First-principles data

Calculations on trigonal Bi4Cu2Mg2Ba3 (P-3m1) with DFT (r2SCAN) yield a unit cell volume of 354.6 Å³ and a number of formula units Z of 1.
Calculations on cubic AlYLaMg (P-43m) with DFT (r2SCAN) yield a volume of the conventional unit cell (Z = 4) of 438.6 Å³.